{"formula": "BeLiPS4", "sg": "I-4", "xc": "r2SCAN with the gap of HSE06, with independent particles", "highest principal long-wave refractive index": 2.23, "energy of the single oscillator that stands for its dispersion [eV]": 7.5}
{"formula": "scheelite-type calcium molybdate", "xc": "r2SCAN with the gap of HSE06, with independent particles", "highest principal long-wave refractive index": 2.04, "energy of the single oscillator that stands for its dispersion [eV]": 8.8}